First-principles data

Within r2SCAN meta-GGA, monoclinic HfTaO3N in P2_1 is found to have a volume of the unit cell (Z = 2) of 130.4 Å³.
tetragonal ordered CuS0.5Te0.5 in P-4m2 was studied in MACE-MPA-0 (machine-learned potential), where its unit-cell volume equals 85.48 Å³ and its number of atoms in the cell equals 4.
Within r2SCAN meta-GGA, triclinic Ag2BiS3 in P-1 is found to have a unit cell volume (12 atoms) of 255.1 Å³.
trigonal CsK2Cl3 in P-3m1 was studied in PET-MAD-S 1.6+D3(BJ) (machine-learned potential), where its cell volume V (6 atoms) equals 202.4 Å³.
tetragonal EuPd2Sn2 in P4/nmm was studied in PBE+U, where its unit cell volume (Z = 2) equals 236.1 Å³.
Within r2SCAN meta-GGA, L21 Rh2MnAl is found to have a volume of the conventional unit cell (16 atoms) of 217.4 Å³.
monoclinic LiGaV2O7 in C2 was studied in PBE+U, where its unit-cell volume (22 atoms) equals 273.2 Å³.
Within HSEsol, trigonal Nb2VAu9 in P-3m1 (remark: doubtful) is found to have a volume of the conventional unit cell (Z = 1) of 207.8 Å³ and a volume per atom of 17.32 Å³.
orthorhombic MgFe2As in Cmcm was studied in r2SCAN meta-GGA, where its unit cell volume equals 249.0 Å³ and its number of formula units Z equals 4.
Within r2SCAN meta-GGA, fcc Ta is found to have a unit cell volume (4 atoms) of 74.87 Å³.
Within HSE06 hybrid DFT, orthorhombic Sc3Zr3Ru3CuPt2 in Imm2 is found to have a unit cell volume (Z = 2) of 413.0 Å³.
Al4ZrC4 in P-3m1 was studied in SevenNet-0 (machine-learned potential), where its cell volume (18 atoms) equals 215.7 Å³ and its volume per atom equals 11.99 Å³.
Within r2SCAN+rVV10, triclinic Fe2(C2O4)(HPO4)2·2H2O in P-1 is found to have a volume of the unit cell of 263.4 Å³ and a number of atoms in the cell of 26.
α-ThSi2-type LaSi2 was studied in PBE0, where its volume of the unit cell equals 260.2 Å³, its number of atoms in the cell equals 12 and its volume per atom equals 21.68 Å³.
tetragonal ordered CuTe0.2S0.8 in I4/mmm was studied in r2SCAN+rVV10, where its unit cell volume (20 atoms) equals 310.8 Å³.
rhombohedral ordered In0.5Ga0.5S in R3m was studied in DFT-LDA, where its volume of the conventional unit cell (hexagonal axes) equals 272.7 Å³ and its number of atoms in the cell equals 12.
orthorhombic Zr3Se in Cmcm was studied in r2SCAN meta-GGA, where its conventional cell volume (16 atoms) equals 333.1 Å³.
Within PET-OMat-S (machine-learned potential), monoclinic CrRh5 in Cm is found to have a volume of the conventional unit cell of 163.8 Å³ and a number of atoms in the cell of 12.
monoclinic TlB15As8P8 in C2 was studied in r2SCANh, where its unit-cell volume equals 854.4 Å³ and its number of atoms in the cell equals 64.
tetragonal Pd5AuSb in P4/mmm was studied in DFT (PBEsol), where its unit-cell volume equals 116.3 Å³ and its number of atoms in the cell equals 7.
SrCaMoTe4 in Cmme was studied in r2SCAN meta-GGA, where its cell volume (Z = 4) equals 886.8 Å³.
Within DFT (PBEsol), rhombohedral NiNa2Mn2O6 in R3 is found to have a unit-cell volume (hexagonal axes) of 352.1 Å³ and a number of formula units Z of 3.
Within r2SCAN meta-GGA, ZnHg3Te4 in Amm2 is found to have a volume of the unit cell (16 atoms) of 538.9 Å³.
Hf2Se in P-3m1 was studied in r2SCAN meta-GGA, where its unit cell volume (3 atoms) equals 62.91 Å³ and its volume per atom equals 20.97 Å³.
rhombohedral Hg2Be3S3Te2 in R3m was studied in HSE06 hybrid DFT, where its cell volume V (hexagonal axes, 30 atoms) equals 654.2 Å³ and its volume per atom equals 21.81 Å³.
MoNiP2 in P63/mmc was studied in r2SCAN meta-GGA, where its volume of the conventional unit cell equals 107.0 Å³ and its number of formula units Z equals 2.
Within vdW-DF3-opt2, monoclinic Sc2InGaN4 in C2/m is found to have a conventional cell volume (16 atoms) of 180.0 Å³.
Within DFT (PBEsol), trigonal RbIrS2 in P-3m1 is found to have a volume of the unit cell of 83.96 Å³ and a number of atoms in the cell of 4.
Within r2SCAN+rVV10, tetragonal Pd4PtAlI2 in I4/mmm is found to have a cell volume of 325.3 Å³ and a number of formula units Z of 2.
tetragonal SrCa3Ag8Al8 in I4mm was studied in r2SCAN meta-GGA, where its volume of the unit cell equals 839.3 Å³ and its number of formula units Z equals 2.
Within PET-OMAD-S (machine-learned potential), Bi2Ir2O7 pyrochlore is found to have a volume of the unit cell of 1093 Å³ and a number of formula units Z of 8.
Within optB88-vdW, half-Heusler TiCoSb is found to have a cell volume V of 204.0 Å³ and a number of formula units Z of 4.